Computed values

AsCdGe$_{2}$P$_{3}$Sn (No. 1) / MACE-MPA-0 (machine-learned potential) / cell volume V (8 atoms): 190.4 Å³
SbGa3P4 (P3m1) / PBEsol+D3(BJ) / cell volume V (Z = 1): 176.5 Å³ / volume per atom: 22.06 Å³
intermetallic Co$_{2}$Ni$_{4}$Pt$_{3}$ (No. 12) / PET-OMat-S (machine-learned potential) / cell volume V: 229.3 Å³ / number of formula units Z: 2
ZrRuCoAl (Imm2) / PBEsol / cell volume V (8 atoms): 114.3 Å³
CdIn$_{2}$S$_{4}$ (cadmium indium sulfide) (No. 82) / r²SCAN+rVV10 / cell volume V (Z = 2): 356.7 Å³
TiSe$_{2}$ (titanium selenide) (No. 166) / HSE06+D3(BJ) / cell volume V (hexagonal axes, Z = 3): 199.8 Å³ / volume per atom: 22.20 Å³
intermetallic TaAuPtPd (No. 119) / r²SCAN+SOC / cell volume V: 126.8 Å³ / number of atoms in the cell: 8
FeKBr4 (I-42m) / r²SCAN+U+rVV10 / cell volume V (12 atoms): 415.8 Å³
Na$_{26}$GaNb$_{7}$O$_{32}$ (sodium gallium niobium oxide) (No. 1) / r2SCAN / cell volume V (Z = 1): 798.6 Å³
Al$_{2}$MgO$_{4}$ spinel / r²SCAN+D3(BJ) / cell volume V: 522.2 Å³ / number of formula units Z: 8 / volume per atom: 9.325 Å³
In2Ga2NSb3 (P3m1) / HSE06 / cell volume V: 213.7 Å³ / number of formula units Z: 1
GaCl$_{3}$ (gallium chloride) (No. 12) / PBEsol / cell volume V: 507.0 Å³ / number of formula units Z: 4
intermetallic MnCuCoAl (No. 216) / r2SCAN / cell volume V (Z = 4): 199.6 Å³ / volume per atom: 12.47 Å³
PdPtCu$_{2}$O$_{4}$ (palladium platinum copper oxide) (No. 10) / LDA / cell volume V (8 atoms): 84.55 Å³
intermetallic Ta$_{6}$MoW$_{4}$Cu (No. 44) / EAM (force field) / cell volume V (Z = 2): 397.5 Å³
ScTi$_{3}$N$_{4}$ (scandium titanium nitride) (No. 221) / PET-OMat-S (machine-learned potential) / cell volume V (Z = 1): 80.22 Å³
ScInN$_{2}$ (scandium indium nitride) (No. 6) / PBEsol / cell volume V: 142.7 Å³ / number of formula units Z: 3 / volume per atom: 11.89 Å³
Hg$_{2}$S$_{3}$SeZn$_{2}$ (No. 156) / r2SCAN / cell volume V: 187.9 Å³ / number of atoms in the cell: 8
Mn3Co (P63/mmc) / HSE06 (remark: doubtful: a missing or small moment may come from starting with too little spin, or none) / cell volume V: 79.94 Å³ / number of atoms in the cell: 8
Sr$_{2}$VO$_{4}$ (strontium vanadium oxide) (No. 139) / r2SCAN / cell volume V (Z = 4): 366.2 Å³ / volume per atom: 13.08 Å³
CsAuO$_{2}$ (cesium gold oxide) (No. 63) / r2SCAN / cell volume V (Z = 4): 394.9 Å³
HfNb$_{3}$Ag$_{4}$Ge$_{8}$ (hafnium niobium silver germanide) (No. 107) / PET-OMat-S (machine-learned potential) / cell volume V (Z = 2): 557.8 Å³
Y2PaBH4 (R3m) / r2SCAN / cell volume V (hexagonal axes, 24 atoms): 329.3 Å³
β-Si3N4 (P63/m) / PBE / cell volume V: 148.9 Å³ / number of atoms in the cell: 14